Calculated properties

Q: What does r2SCAN+rVV10 give for cubic Co2MnGe(110)/cubic GaP(110) (remark: this method failed a lab check: work of separation)?
A: The ideal work of separation is 2.38 J/m2.

Task: estimate the r2SCAN+rVV10 result for orthorhombic Sr2Si(100)/cubic InSb(110).
Answer: ideal work of separation 1.23 J/m2, closest atomic contact across the interface 2.50 Å and interface dipole potential -2.24 eV

Task: estimate the r2SCAN+rVV10 result for cubic K(110)/hexagonal PrBr3(10-10) (remark: this method failed a lab check: work of separation).
Answer: ideal work of separation 0.399 J/m2

Q: What does r2SCAN+rVV10 give for cubic BaF2(110)/cubic CaSe(100)?
A: The ideal work of separation is 0.650 J/m2, the closest atomic contact across the interface is 2.44 Å and the interface dipole potential is -2.45 eV.

Q: What does r2SCAN+rVV10 give for P41212 Ti5Si4(001) on Fm-3m BaS(100) (remark: this method failed a lab check: work of separation)?
A: The ideal work of separation is 1.54 J/m2.

Task: estimate the r2SCAN+rVV10 result for cubic HfC(100)/orthorhombic BaZnF4(010) (remark: this method failed a lab check: work of separation).
Answer: ideal work of separation 0.68 J/m2

Task: estimate the r2SCAN+rVV10 result for cubic BaF2(110)/tetragonal CuInS2(110).
Answer: ideal work of separation 0.550 J/m2, closest atomic contact across the interface 2.09 Å and interface dipole potential -2.05 eV

Task: estimate the r2SCAN+rVV10 result for rhombohedral B(11-20)/cubic InP(110).
Answer: ideal work of separation 1.70 J/m2, closest atomic contact across the interface 1.90 Å and interface dipole potential -0.385 eV

Q: What does r2SCAN+rVV10 give for Tl(0001) on Ta-ended Ta2N(0001) (ε-Fe2N structure)?
A: The ideal work of separation is 2.26 J/m2, the adhesion work (no more than twice the surface energy of the metal) is 0.94 J/m2, the θc is 0 degrees and the interface spacing is 2.51 Å.

Q: What does r2SCAN+rVV10 give for tetragonal InGaP2(112) [zincblende (110)]/cubic La2Zr2O7(110)?
A: The ideal work of separation is 0.850 J/m2, the closest atomic contact across the interface is 1.92 Å and the interface dipole potential is 1.58 eV.

Task: estimate the r2SCAN+rVV10 result for cubic NdS(100)/cubic NiO(100) (remark: this method failed a lab check: work of separation).
Answer: ideal work of separation 1.45 J/m2

Q: What does r2SCAN+rVV10 give for the Tl(0001)–MoN(0001) interface?
A: The ideal work of separation is 1.45 J/m2, the adhesion work (no more than twice the surface energy of the metal) is 0.94 J/m2, the θc is 0 degrees and the interface spacing is 1.88 Å.